Computed values

| Compound | Symmetry | System | experiment | Functional | Result |
|---|---|---|---|---|---|
| Be8P2Se5 | P42/nmc, no. 137 | - | - | r²SCAN+rVV10 | density ρ 3.72 g cm⁻³; E_compound − E_competing phases 4 meV atom⁻¹; crystal binding energy relative to isolated atoms 4.18 eV/atom |
| Na2MnH2O | Cc | transition: Néel | - | r²SCAN fit to orders, Monte Carlo | Néel point from a spin-model fit to magnetic orders 411 K |
| Au2AgSn | P-6m2, no. 187 | - | - | DFT-PBEsol | lowest optical-branch frequency at the BZ center (negative for an imaginary mode) 78.00 cm^-1 |
| Rb2Zn2W3O12 | R3 | - | - | DFT (r2SCAN) | magnetic moment per atom 0.0 μ_B/atom |
| Sr2(CN2)Cl2 | C2/m, no. 12 | - | - | DFT (r2SCAN) | formation energy per atom -1.8 eV/atom |
| CsScPb | P4/nmm, no. 129 | - | - | hybrid DFT (HSE06) | calculated band-gap energy 1.2 eV |
| BN (boron nitride) | Fmm2, no. 42 | - | BN (phase not stated): band gap 6.4 eV (300 K, indirect) | GW (G₀W₀@PBE) | calculated band-gap energy 5.0 eV |
| hexagonal yttrium trihydride | P63cm, no. 185 | - | YH3 (P-3c1): formation enthalpy -64 kcal/mol (298.15 K) | DFT (r2SCAN) | formation energy per atom -0.7 eV/atom |